DFT results

formula	symmetry	case	method	remark	result
Ba₂Y(CO₃)₂F₃	Pbcn	Mg_{Y}, in the growth that favours it most	r2SCAN with HSE06 band edges	further charges may be stable	formation energy with Fermi level in mid gap -0.13 eV
MgRuSi	Fmmm	-	r2SCAN meta-GGA	-	colour CIELAB (L*) 65; colour CIELAB (a*) 2; colour CIELAB (b*) -7; colour CIELAB (C*) 7
BaCu2S2	Pnma	-	r2SCAN meta-GGA	-	electron density of states mass 1.7 m_e; effective density of conduction states at 300 K 5.4e+19 per cm³; distance to the next conduction band 0.00 eV; hole mass 0.81 m_e; hole density of states mass 0.99 m_e; effective density of valence states at 300 K 2.5e+19 per cm³
HfAuCoZn	F-43m	-	r2SCAN meta-GGA	not the ground state	formation energy -0.32 eV per atom
LiO2	Pa-3	-	PBEsol+D3(BJ)	-	density of states within about 0.4 eV of the Fermi level 1.192 states/eV per atom
Ba₄MnFeWSbO₁₂	P4₂mc	-	r2SCAN meta-GGA	-	largest atomic moment 4.02 μB; magnetisation 0.00 T; lead of parallel spins over the best other order -135 meV per magnetic atom
La2TiIr4Si3	P-4m2	-	r2SCAN meta-GGA	-	colour CIELAB (L*) 73; colour CIELAB (a*) -1; colour CIELAB (b*) -3; colour CIELAB (C*) 3
Sc₂PdAl₈	P4/mmm	-	r2SCAN meta-GGA	-	interband ε2 (3 eV) 17; interband ε2 (5 eV) 9.2